crystal; symmetry; functional; density [g/cm³]; cohesive energy [eV/atom]
RhSrF7; P21; r2SCAN meta-GGA; 3.91; 3.96